First-principles data

r2SCAN+rVV10 run on TaNb₂Te₅ [C222₁, orthorhombic] finished: volume of the unit cell (64 atoms) = 1667 Å³
CHGNet 0.3.0 (machine-learned potential) run on β-Ti finished: conventional cell volume (2 atoms) = 34.97 Å³